Simulation summary

Yb3Fe5O12 (Ia-3d) by r2SCAN -> unit cell volume 1842 Å³, number of atoms in the cell 160
ZrVCN (R3m, no. 160) by r2SCAN -> unit cell volume (hexagonal axes, 12 atoms) 127.6 Å³
spinel mercury chromium sulfide by r2SCAN -> unit cell volume 1092 Å³, number of atoms in the cell 56
TiTa2AlB4 (P63/mmc) by r2SCAN -> cell volume (16 atoms) 176.5 Å³
Sn2SO5 (P-421c, no. 114) by HSE06 -> volume of the unit cell (Z = 8) 1123 Å³
Pd5Se (C2/m) by r2SCAN -> cell volume V 184.8 Å³, number of atoms in the cell 12
Cu3Au-type Au3Pd by PET-OMATPES (a learned potential that was trained on r2SCAN), at its own relaxed structure and not DFT's -> volume of the unit cell 67.48 Å³, number of atoms in the cell 4
Mg4NiRhPt2Sb4 (I222) by PBEsol -> volume of the unit cell (24 atoms) 467.4 Å³
BiIn2SbTe4 (P2/m, no. 10) by SOGGA -> unit cell volume 246.4 Å³, number of atoms in the cell 8
TiGeO4 (Cmmm, no. 65) by LDA -> conventional cell volume (12 atoms) 115.4 Å³
Y2Zn2In (P4/mbm) by r2SCAN+rVV10 -> volume of the conventional unit cell (10 atoms) 223.8 Å³
Zr2SrBaO6 (I-42m, no. 121) by PBE -> volume of the unit cell 293.1 Å³, number of formula units Z 2, volume per atom 14.65 Å³